DFT results

We ran DFT-LDA on Ca2Zn3Ga in P63/mmc, No. 194 and found that its theoretical bandgap is 0.00 eV.